Simulation summary

Calculations on Cu₂MgSiSeS₃ in Cm, monoclinic with ensemble Monte Carlo (on r²SCAN's valleys corrected by HSE06) yield a transient electron drift velocity averaged over the initial 50 nm at 100 kV/cm of 1.84 10⁷ cm/s and an electron drift velocity v_d at E = 100 kV/cm of 1.18 10⁷ cm/s. Calculations on BaMgTe₂ in Pnma, orthorhombic with ensemble Monte Carlo (on r²SCAN's valleys corrected by HSE06) yield a transient electron drift velocity averaged over the initial 50 nm at 100 kV/cm of 0.48 10⁷ cm/s and an electron drift velocity v_d at E = 100 kV/cm of 0.49 10⁷ cm/s.